Computed values

Task: estimate the PBE+D3(BJ) result for TiS₂ in P-3m1, No. 164.
Answer: cell volume (Z = 1) 53.79 Å³